We ran r2SCAN+rVV10 on HfTi3 in P6/mmm and found that its formation enthalpy is 0.00 eV/atom. We ran HSE06 hybrid DFT on the silicon vacancy in quartz (silica) in P3221 (remark: the host may rearrange around v_Si(-2)) and found that its metastable trap level E_t − E_v (2-/-) is 4.19 eV and its metastable trap depth E_c − E_t (2-/-) is 3.59 eV.